Computed values

r2SCAN meta-GGA gives BaGe2Ir2 (Fddd) an electronic density of states N(E_F) with SO coupling of 0.44 per eV per atom. r²SCAN+rVV10 gives Br2I4Sn3 (P-3m1) an energy above the convex hull of 27 meV/atom, an atomisation energy per atom of 2.74 eV/atom, a theoretical density of 4.91 g/cm³ and a formation energy per atom including spin-orbit coupling of -0.589 eV/atom. DFT (PBEsol) gives CdGaSbSe (R3m) (remark: doubtful: the gap is so narrow that the bands may be crossed or inverted) a calculated minimum direct band gap of 0.104 eV. r2SCAN meta-GGA gives AuLa4Zn (Pnma) a La 5d electron count per atom (filled states) of 2.4, an occupied La 5d band center relative to the Fermi level of -1.26 eV, a La 4f electron count per atom (filled states) of 0.1, an occupied La 4f band center relative to the Fermi level of -1.13 eV, an Au 5d electron count per atom (filled states) of 9.5 and an occupied Au 5d band center relative to the Fermi level of -4.93 eV. r2SCAN meta-GGA predicts that Ac2CN2S2 (C2/m) (temp. 300 K) has an upper cut-off frequency enclosing 50% of the integrated spectral thermal conductivity κ(ω) of 46 cm⁻¹ and an upper cut-off frequency enclosing 90% of the integrated spectral thermal conductivity κ(ω) of 97 cm⁻¹. r2SCAN meta-GGA gives Cu5SiSb (P4/mmm) a heat of formation of 0.04 eV/atom. r²SCAN + SOC gives electrons in C (Fd-3m) a max. power factor/τ (T = 300 K) of 23 ×10¹⁰ W/(m K² s), a max. power factor/τ (T = 600 K) of 63 ×10¹⁰ W/(m K² s) and a max. power factor/τ (T = 900 K) of 110 ×10¹⁰ W/(m K² s). MACE-MPA-0 (machine-learned potential) predicts that rhombohedral double perovskite Ba2BiO6Ta has a heat of formation of -2.70 eV/atom. DFT (PBEsol) gives BaBiLi (P4/nmm) a wavenumber of the lowest-lying optical phonon at the Brillouin zone centre (negative if imaginary) of 52.61 cm⁻¹, a Tr(κ_L)/3 at 300 K of 2.588 W/(m K), an in-plane (⊥ c) lattice thermal conductivity at 300 K of 3.031 W/(m K), a κ_L along the c axis at 300 K of 1.703 W/(m K) and an average lattice thermal conductivity of the isotopically pure crystal at 300 K of 2.615 W/(m K). r²SCAN with HSE06 band edges gives Cu on the La site (Cu_La) in CuLa3O2S3 (Pnma) (growth environment most conducive to this defect, lattice site 4c (0.37, 0.25, 0.1)) (remark: further charges may be stable) a formation energy in the -1 charge state with the Fermi level at the valence band maximum of 2.23 eV and a formation energy in the -2 charge state with the Fermi level at the valence band maximum of 2.46 eV. r²SCAN+rVV10 shifted to the HSE06 gap predicts that Br4F2OsRb2 (C2/m) has a calculated offset of the absorption onset above the band gap of 0.94 eV, a direct absorption edge (α = 10 μm⁻¹) of 3.18 eV, an α_direct at λ = 589 nm of 0.00 per μm and a photovoltaic efficiency limit of a 0.5 μm film from direct optical transitions of 4.6 %. r²SCAN+rVV10 predicts that Cd4Cl6O13Te6 (P-1) has an elastic shear modulus of 19 GPa and a Young's modulus of 48 GPa. r2SCAN meta-GGA gives Al8FeY2 (P4/mmm) a worst-axis ρ_0λ of 27.6 ×10⁻¹⁶ Ω m². DFT (PBEsol) gives CaLaRu2Sn2 (P4mm) ((001) in-plane biaxial strain of +4.5%, no out-of-plane cell relaxation) a wavenumber of the lowest-lying optical phonon at the Brillouin zone centre (negative if imaginary) of 67.57 cm⁻¹. r²SCAN+rVV10 shifted to the HSE06 gap predicts that Br2GdI4Rb3 (C2) has an index of refraction at 589 nm for light polarized 51° from the c-axis of 1.70, an index of refraction along b at a wavelength of 589 nm of 1.70 and a principal refractive index at 589 nm (29° from a) of 1.72. r2SCAN meta-GGA predicts that N5Ti4 (I4/m) has a Ti 3d electron count per atom (filled states) of 2.2, an occupied Ti 3d band center relative to the Fermi level of -4.21 eV, a N 2p electron count per atom (filled states) of 4.1 and an occupied N 2p band center relative to the Fermi level of -4.22 eV. r2SCAN meta-GGA predicts that the (111) surface of HgF2 (Fm-3m) (ending in F over Hg, from the bulk band edges) has a valence band maximum below the vacuum level of 8.35 eV. r²SCAN+rVV10 predicts that CuNbCO5 (Pbca) has a heat of formation of -1.84 eV/atom. r²SCAN+rVV10 gives ML MoSi2N4 supported on Re(0001) an unrelaxed work of separation W_sep of 0.500 J/m², an interface distance d of 3.17 angstrom, a WF of the contact of 5.05 eV and a vacuum level (VL) shift due to the added sheet of -1.24 eV. HSE06 + SOC predicts that Bi2ITe (R-3m) has an intrinsic Seebeck coefficient at 300 K of 9 uV/K, an intrinsic Seebeck coefficient at 600 K of 12 uV/K and an intrinsic Seebeck coefficient at 900 K of 10 uV/K. r²SCAN+U gives F7PuTl3 (Cm) a Pu 5f electron count per atom (filled states) of 4.6, an occupied Pu 5f band centre relative to the VBM of -1.38 eV, a F 2p electron count per atom (filled states) of 5.5 and an occupied F 2p band centre relative to the VBM of -2.98 eV. HSE06 hybrid DFT predicts that a substitutional Mo impurity at the vanadium site (Mo_V) in α-zinc pyrovanadate (remark: further charges may be stable) has an ε(0/+) − E_v of 3.11 eV and an E_c − ε(0/+) of 0.92 eV. r²SCAN+rVV10 gives hexagonal NbN(10-10) on top of GeAsSe(001) a closest atomic contact across the interface of 3.15 angstrom and an interface dipole Δ of 0.03 eV. HSE06 hybrid DFT gives RbNaZnTe2 (C2/c) a calculated bandgap of 2.72 eV.